DFT results

Formula; Symmetry; Case; expt.; Functional; Incompressibility [GPa]
Sc₃IrRhGa; I4/mmm; -; -; PET-MAD-S 1.6 (machine-learned potential); 118
ScTiAu₄Al₂; P4/mmm; -; -; MACE-MPA-0 (machine-learned potential); 124
half-Heusler MgNiSb; -; -; -; r²SCAN; 93
TiCuPd; P6/mmm; -; -; PET-OMAD-S (machine-learned potential); 155
MgCdZn₄S₆; Cm; -; -; PBEsol; 72
NbV₂Rh; Ama2; -; -; r²SCAN; 223
Pd₅AuBi; P4/mmm; -; -; PET-MAD-S 1.6 (machine-learned potential); 134
Rh₆SnSb; Fm3̄m; -; -; r²SCAN; 224
MoNi₄; R3̄m; on the lattice of MoPd4; -; PBEsol; 31
La4Si2Sb; I-42d; -; -; r²SCAN; 53
Co₂Al₂Ge; P3̄m1; -; -; r²SCAN; 165
BaCaVF₆; P3̄1c; -; -; r²SCAN+U; 58
V₆Mo₅Si; Immm; -; -; r²SCAN; 230
Cs₆Ba₂CaI₁₂; R3̄; -; -; r²SCAN; 10
Sr3Mg3Zn8; Immm; -; -; r²SCAN; 45
La₂ZnPtO₆; R3̄; -; -; PET-OMat-S (machine-learned potential); 149
NbRh₃; P6₃/mmc; -; -; HSE06; 288
In2TiO5; Cmcm; -; -; r²SCAN; 170
Cu2Sb; P4/nmm; -; -; r²SCAN; 102
CrB-type SrSi; -; -; -; r²SCAN; 47
Ag(BF4)F; P4/n; -; -; r²SCAN+rVV10; 44
zinc-blende ZnSe; -; -; bulk modulus = 61.8 GPa; MS2; 66
Ge₇Sn; P4̄3m; -; -; GFN1-xTB (tight binding); 69
ZrNbRu4InSn; P4/mmm; -; -; r²SCAN+rVV10; 224